Simulation summary

## CdAl₄Sb₄S (R3m), at 600 K
r2SCAN+rVV10 results
frequency below which heat is carried (50%): 50 cm-1
frequency below which heat is carried (90%): 94 cm-1

## tongbaite (chrome carbide), at 600 K
r2SCAN results
frequency below which heat is carried (50%): 132 cm-1
frequency below which heat is carried (90%): 267 cm-1

## TaOF3 (Cmcm), at 300 K
r2SCAN+rVV10 results
frequency below which heat is carried (50%): 80 cm-1
frequency below which heat is carried (90%): 280 cm-1

## KPt₂Se₃ (R3̄m), at 300 K
r2SCAN+rVV10 results
frequency below which heat is carried (50%): 27 cm-1
frequency below which heat is carried (90%): 90 cm-1